Computed values

compound & space group & case & method & result \\
\hline
BaSF$_6$ & C2, No. 5 & - & DFT-HSE06 & theoretical band gap 6.09 eV \\
ErMoO$_4$F & P2$_1$/c, No. 14 & interstitial hydrogen atom, in the growth that favours it most & r²SCAN with HSE06 band edges & formation energy with Fermi level at valence band top (charge +1) -2.68 eV; formation energy with Fermi level at valence band top (charge 0) 1.13 eV; formation energy with Fermi level at valence band top (charge -1) 6.58 eV \\
pyrite-type tin(IV) oxide & - & n-type conduction & r²SCAN + SOC & highest power factor over relaxation time (300 K) 1.7 ×10¹⁰ W/(m K² s); highest power factor over relaxation time (600 K) 4.7 ×10¹⁰ W/(m K² s); highest power factor over relaxation time (900 K) 8.5 ×10¹⁰ W/(m K² s) \\
HfZrPd2 & Amm2 & - & DFT-r2SCAN & states at the Fermi level per eV per atom of its element (Hf 5d) 0.63; states at the Fermi level per eV per atom of its element (Zr 4d) 0.75; states at the Fermi level per eV per atom of its element (Pd 4d) 0.11 \\